{"compound": "MgZnO2", "space_group": "C2/m", "system": "-3% biaxial strain in the (001) plane", "method": "r2SCAN", "maximum first-shell Zn–neighbour separation r_max [Å]": 2.157, "strain component in the direction normal to (001) [%]": 2.030}